Computed values

Calculations on NaGaSe2O8 (C2/m) with PBEsol yield a unit cell volume of 318.2 Å³ and a number of atoms in the cell of 24.
With LDA, we obtain for Ag₃In₃SnSb (No. 6) a unit cell volume of 180.6 Å³ and a number of formula units Z of 1.
With HSE06, we obtain for TiV₅ (No. 10) a unit cell volume of 82.48 Å³, a number of atoms in the cell of 6 and a volume per atom of 13.75 Å³.
Calculations on Pd16Se7 (I-43m) with HSE06 yield a unit cell volume of 786.1 Å³ and a number of atoms in the cell of 46.